formula  symmetry  theory  result
VWIrAu  Pmmm, orthorhombic  LDA  unit-cell volume (4 atoms) 57.53 Å³; volume per atom 14.38 Å³
Sr2PI  R-3m, rhombohedral  r2SCAN  cell volume V (hexagonal axes, Z = 3) 417.8 Å³
TlMn4O8  C2/m, monoclinic  r²SCAN+U  cell volume 394.7 Å³; number of atoms in the cell 26; volume per atom 15.18 Å³
CuInHf2O6  P4/mmm, tetragonal  PBE  volume of the unit cell (10 atoms) 134.8 Å³
Cr2Se3  R-3c, rhombohedral  r2SCAN  cell volume (hexagonal axes, 30 atoms) 601.2 Å³
Ba5Gd8Zn4O21  I4/m, tetragonal  r2SCAN  unit-cell volume 1113 Å³; number of formula units Z 2
Nb4O5  P4_2/nmc, tetragonal  r2SCAN  conventional cell volume (Z = 2) 213.4 Å³
Hf2ZrC2N  P3m1, trigonal  PBE  volume of the unit cell (Z = 1) 74.68 Å³; volume per atom 12.45 Å³